Simulation summary

K3SiF7 (P4/mbm)
functional: DFT-r2SCAN
electron effective mass mn* (density of states): 0.55 mₑ
conduction-band effective DOS at 300 K: 1e+19 per cm³
energy of the next conduction band above the lowest one: 2.25 eV
hole effective mass mh*: 7.9 mₑ
m*_DOS,h: 29 mₑ
hole effective density of states (Nv) at 300 K: 3.9e+21 per cm³